Crystal, Space group, Theory, Result, lab value
ScMo₃B₄, Pmm2, r²SCAN, net spin moment 0.00 Bohr magnetons per atom, -
spinel Co₂GeO₄, -, HSE06, maximum on-site magnetic moment 2.63 Bohr magnetons; net magnetization 0.97 T, "ordered moment 3.2 μB (cubic, for Co, 4.2 K)"